Calculated properties

1. In3AlN3Sb (P3m1): DFT (r2SCAN) unit cell volume 146.1 Å³, number of atoms in the cell 8, volume per atom 18.27 Å³
2. Ca2Ge3Pd4 (Cmcm): DFT (r2SCAN) unit cell volume 708.5 Å³, number of atoms in the cell 36
3. GeO4Si (P21): DFT (PBE) unit cell volume 185.6 Å³, number of formula units Z 2, volume per atom 15.47 Å³
4. GaInTe3 (C2/m): SevenNet-l3i5 (machine-learned potential) unit cell volume 676.7 Å³, number of formula units Z 4
5. LiMgPdSn (P-42m): DFT (r2SCAN) unit cell volume 272.1 Å³, number of formula units Z 4, volume per atom 17.01 Å³
6. AsFNa2O4Sr (I4/mcm): DFT (r2SCAN) unit cell volume (36 atoms) 467.6 Å³, volume per atom 12.99 Å³
7. ReSe2Te2W (P3m1): rev-vdW-DF2 unit cell volume (Z = 2) 276.6 Å³, volume per atom 23.05 Å³
8. AlP2 (P6/mmm): SOGGA (remark: doubtful: it relaxed to a cell whose proportions differ from the given one's by over 8%) unit cell volume (Z = 1) 43.79 Å³
9. GeO3Zn (P-1): MACE-MPA-0 (machine-learned potential) unit cell volume (Z = 2) 145.7 Å³
10. ZrMoC2 (R-3m): PET-OMat-S (machine-learned potential) unit cell volume (hexagonal axes) 138.3 Å³, number of atoms in the cell 12
11. AgAuIn4 (P4/mmm): DFT (PBEsol) unit cell volume (6 atoms) 140.5 Å³
12. CGe8Pb3 (Pm): revTPSS unit cell volume 297.2 Å³, number of atoms in the cell 12
13. ordered K0.5Rb0.5Te0.5Se0.5 (P3m1): WC unit cell volume 158.4 Å³, number of atoms in the cell 4
14. LiBe6 (P-6m2): DFT (r2SCAN) unit cell volume (Z = 1) 61.25 Å³, volume per atom 8.750 Å³
15. Ba2O5Sc2 (Pbam): hybrid DFT (HSE06) unit cell volume 280.4 Å³, number of atoms in the cell 18
16. Pb (Im-3m): rSCAN unit cell volume 62.30 Å³, number of atoms in the cell 2, volume per atom 31.15 Å³